{"formula": "Pt3AgB", "sg": "P-62m", "xc": "DFT (LDA)", "cell volume (15 atoms) [Å³]": 205.2}
{"formula": "Co2SiGe", "sg": "Pmc21", "xc": "DFT-PBEsol", "cell volume [Å³]": 96.66, "number of atoms in the cell": 8}
{"formula": "GaAl5N5Sb", "sg": "R3", "xc": "DFT-PBEsol", "cell volume (hexagonal axes) [Å³]": 461.4, "number of formula units Z": 3}
{"formula": "Ga3Br5", "sg": "C2/m", "xc": "r2SCAN+rVV10", "cell volume (32 atoms) [Å³]": 1023}
{"formula": "VMoPt4", "sg": "Pmmm", "xc": "DFT-r2SCAN", "cell volume [Å³]": 88.61, "number of atoms in the cell": 6}
{"formula": "TiW3Al2C2", "sg": "P3m1", "xc": "DFT-PBEsol", "cell volume [Å³]": 104.8, "number of atoms in the cell": 8, "volume per atom [Å³]": 13.09}
{"formula": "In2Al5P4As3", "sg": "R3m", "xc": "DFT-PBEsol", "cell volume (hexagonal axes) [Å³]": 957.8, "number of formula units Z": 3}
{"formula": "Hf2WAl2Ga", "sg": "C2/m", "xc": "MACE-MPA-0 (machine-learned potential)", "cell volume (Z = 2) [Å³]": 205.6}
{"formula": "FeCoIn", "sg": "I4mm", "xc": "BEEF-vdW", "cell volume [Å³]": 88.70, "number of formula units Z": 2, "volume per atom [Å³]": 14.78}
{"formula": "C10H8Hg2N6S4", "sg": "C2/c", "xc": "r2SCAN+rVV10", "cell volume [Å³]": 1658, "number of formula units Z": 4, "volume per atom [Å³]": 13.82}
{"formula": "TaCu", "sg": "Pm-3m", "xc": "DFT-PBEsol", "cell volume [Å³]": 29.30, "number of atoms in the cell": 2, "volume per atom [Å³]": 14.65}
{"formula": "NiRh2Sb2Te4", "sg": "Pmn21", "xc": "DFT-r2SCAN", "cell volume [Å³]": 416.9, "number of formula units Z": 2}